DFT results

rVV10 predicts that C18H19Br2FeN6O3S2 [Cc] (remark: doubtful: the run may have ended in a false, metastable or unconverged electronic or spin state; another spin order may be lower) has a total magnetic moment per formula unit of 5.00 μB.

r²SCAN+rVV10 predicts that Ba3SbCl3 [Pm-3m] has a total magnetic moment per formula unit of 0.00 μB.

PBEsol predicts that Zr2NbCTe [Cmcm] has a total magnetic moment per formula unit of 0.00 μB.

r²SCAN predicts that CaZrAs [I4/mmm] has a total magnetic moment per formula unit of 0.00 μB.

PBEsol gives Co4N (tetracobalt nitride) [Pm-3m] a total magnetic moment per formula unit of 6.22 μB.

PBEsol gives FeCoNi [Imm2] a total magnetic moment per formula unit of 4.74 μB.

r²SCAN predicts that Cu3BO3 (copper(I) borate) [R32] has a total magnetic moment per formula unit of 0.00 μB.

r²SCAN predicts that spinel MgZr2S4 has a total magnetic moment per formula unit of 0.00 μB.